With r2SCAN+rVV10, we obtain for monoclinic Rb2Y2US6 [C2/m] an average partial charge on rubidium by Bader partitioning of 0.82 e, an average partial charge on yttrium by Bader partitioning of 2.03 e, an average partial charge on uranium by Bader partitioning of 2.14 e and an average partial charge on sulfur by Bader partitioning of -1.31 e.
With r2SCAN meta-GGA, we obtain for BaPt3As [Cmcm] an average partial charge on barium by Bader partitioning of 1.32 e, an average partial charge on platinum by Bader partitioning of -0.51 e and an average partial charge on arsenic by Bader partitioning of 0.19 e.
With r2SCAN meta-GGA, we obtain for orthorhombic Gd5Pt2In4 [Pbam] an average partial charge on gadolinium by Bader partitioning of 1.37 e, an average partial charge on platinum by Bader partitioning of -1.77 e and an average partial charge on indium by Bader partitioning of -0.83 e.
Calculations on Mg5RhPd4 [P4/mmm] with r2SCAN meta-GGA yield an average partial charge on magnesium by Bader partitioning of 1.58 e, an average partial charge on rhodium by Bader partitioning of -1.75 e and an average partial charge on palladium by Bader partitioning of -1.54 e.
Calculations on orthorhombic BaRhGa3 [Imma] with r2SCAN meta-GGA yield an average partial charge on barium by Bader partitioning of 1.19 e, an average partial charge on rhodium by Bader partitioning of -1.06 e and an average partial charge on gallium by Bader partitioning of -0.04 e.
With r2SCAN meta-GGA, we obtain for tetragonal La2Pt4GeP3 [P-4m2] an average partial charge on lanthanum by Bader partitioning of 1.66 e, an average partial charge on platinum by Bader partitioning of -0.74 e, an average partial charge on germanium by Bader partitioning of 0.35 e and an average partial charge on phosphorus by Bader partitioning of -0.24 e.
With r2SCAN meta-GGA, we obtain for CaRhN [P4/mmm] an average partial charge on calcium by Bader partitioning of 1.46 e, an average partial charge on rhodium by Bader partitioning of -0.13 e and an average partial charge on nitrogen by Bader partitioning of -1.33 e.
With r2SCAN meta-GGA, we obtain for tetragonal Ir2HfAl [P4/mmm] an average partial charge on iridium by Bader partitioning of -1.92 e, an average partial charge on hafnium by Bader partitioning of 1.86 e and an average partial charge on aluminum by Bader partitioning of 1.99 e.
Calculations on monoclinic HfZr2Ni2Pd2As4 [Pm] with r2SCAN meta-GGA yield an average partial charge on hafnium by Bader partitioning of 1.76 e, an average partial charge on zirconium by Bader partitioning of 1.63 e, an average partial charge on nickel by Bader partitioning of -0.21 e, an average partial charge on palladium by Bader partitioning of -0.48 e and an average partial charge on arsenic by Bader partitioning of -0.91 e.
Calculations on Ce2Tc3Cu [C2/m] with r2SCAN meta-GGA yield an average partial charge on cerium by Bader partitioning of 1.12 e, an average partial charge on technetium by Bader partitioning of -0.57 e and an average partial charge on copper by Bader partitioning of -0.53 e.
Calculations on rhombohedral BaPtZn2 [R3m] with r2SCAN meta-GGA yield an average partial charge on barium by Bader partitioning of 1.22 e, an average partial charge on platinum by Bader partitioning of -1.38 e and an average partial charge on zinc by Bader partitioning of 0.08 e.
Calculations on monoclinic LaMg3Rh [P21/m] with r2SCAN meta-GGA yield an average partial charge on lanthanum by Bader partitioning of 1.17 e, an average partial charge on magnesium by Bader partitioning of 0.67 e and an average partial charge on rhodium by Bader partitioning of -3.18 e.